Calculations on Hg2SSe (space group R3m) with DFT-r2SCAN yield a unit cell volume (hexagonal axes) of 334.7 Å³ and a number of atoms in the cell of 12.

Calculations on Hg2Zn5S7 (space group I-4m2) with DFT-PBEsol yield a unit cell volume of 582.8 Å³ and a number of atoms in the cell of 28.

Calculations on ZrTaWC3 (space group C2/m) with DFT-r2SCAN yield a volume of the unit cell (24 atoms) of 272.6 Å³.

Calculations on MgPdCd (space group P4/nmm) with DFT-PBEsol yield a volume of the unit cell of 113.9 Å³ and a number of atoms in the cell of 6.

Calculations on Y2CBrCl (space group P1) with PET-OMAD-S+D3(BJ) (machine-learned potential) yield a unit cell volume of 318.3 Å³, a number of formula units Z of 3 and a volume per atom of 21.22 Å³.

With DFT-r2SCAN, we obtain for Heusler Ru2NbGa a unit-cell volume of 233.4 Å³, a number of formula units Z of 4 and a volume per atom of 14.59 Å³.

With DFT-r2SCAN, we obtain for 2H-YCuO2 (space group P63/mmc) a cell volume (Z = 2) of 122.5 Å³.

With r2SCAN+U, we obtain for SrMoO3 (space group C2/m) a cell volume of 256.6 Å³, a number of formula units Z of 4 and a volume per atom of 12.83 Å³.

Calculations on TiFe3B4 (space group Pm) with DFT-PBE yield a unit cell volume of 69.58 Å³ and a number of atoms in the cell of 8.

With EAM (force field), we obtain for FeNi (space group R-3m) a volume of the conventional unit cell (hexagonal axes) of 67.43 Å³ and a number of formula units Z of 3.

Calculations on Ta16AlC8As7 (space group P-6m2) with DFT-r2SCAN yield a unit cell volume (Z = 1) of 454.7 Å³.

Calculations on Pb6S2TeSe3 (space group Cm) with DFT-PBEsol yield a conventional cell volume (Z = 2) of 677.5 Å³.

With HSE12s, we obtain for ordered Si0.5Sn0.5 (space group Iba2) a unit cell volume of 390.0 Å³ and a number of atoms in the cell of 16.

With DFT-PBEsol, we obtain for Sn5C3 (space group P-43m) a unit cell volume (8 atoms) of 160.3 Å³.

Calculations on Cr3Ir (space group Immm) with MACE-MPA-0 (machine-learned potential) yield a unit cell volume of 99.83 Å³ and a number of formula units Z of 2.

With PET-OMat-S (machine-learned potential), we obtain for Zr4NbN5 (space group R-3m) a volume of the unit cell (hexagonal axes) of 356.9 Å³ and a number of formula units Z of 3.

With r2SCAN+rVV10, we obtain for BaTe5 (space group Cmmm) a unit-cell volume of 400.3 Å³ and a number of formula units Z of 2.

Calculations on SnGeTe2 (space group R3m) with r2SCAN+rVV10 yield a unit-cell volume (hexagonal axes) of 372.7 Å³ and a number of formula units Z of 3.

With r2SCAN+rVV10, we obtain for Na3SI (space group Pnma) a unit cell volume (Z = 4) of 568.4 Å³.

Calculations on yttrium iron garnet (Y3Fe5O12) with PBE+D3 yield a unit cell volume of 1880 Å³ and a number of formula units Z of 8.

With PET-OMat-S (machine-learned potential), we obtain for AgCuZnSiSe4 (space group I-4) a volume of the unit cell (Z = 2) of 373.7 Å³.

With DFT-PBEsol, we obtain for B3P2Sb (space group P3m1) a unit-cell volume of 163.4 Å³ and a number of atoms in the cell of 12.

With DFT-PBEsol, we obtain for MgIn2 (space group R32) a volume of the conventional unit cell (hexagonal axes, 18 atoms) of 430.6 Å³.

With DFT-PBEsol, we obtain for TaSF2 (space group P4/mmm) a unit-cell volume (4 atoms) of 76.41 Å³ and a volume per atom of 19.10 Å³.

Calculations on Sr2LuFeO6 (space group Fm-3m) with HSEsol (remark: not the ground state) yield a unit cell volume (Z = 4) of 489.4 Å³.

With DFT-HSE06, we obtain for MgZn6O7 (space group R3) a unit cell volume (hexagonal axes, 42 atoms) of 500.2 Å³.

Calculations on Sc4Au3Ge (space group R-3m) with DFT-PBEsol yield a cell volume (hexagonal axes, 24 atoms) of 451.4 Å³.

With MS-PBEl, we obtain for Zr2AuAg (space group Cmmm) a unit cell volume (8 atoms) of 155.0 Å³ and a volume per atom of 19.37 Å³.

With MACE-MPA-0 (machine-learned potential), we obtain for HfZrTi2O8 (space group P2) a cell volume of 158.2 Å³ and a number of atoms in the cell of 12.

Calculations on Ga4SnS7 (space group Pc) with DFT-HSE06 yield a unit cell volume (Z = 2) of 571.9 Å³.

With DFT-r2SCAN, we obtain for Ag6Ga4Al2Se5S7 (space group P1) a volume of the unit cell (24 atoms) of 544.4 Å³ and a volume per atom of 22.68 Å³.

Calculations on MgS (magnesium monosulfide) (space group P6_3mc) with DFT (LDA) yield a volume of the conventional unit cell of 175.5 Å³ and a number of formula units Z of 4.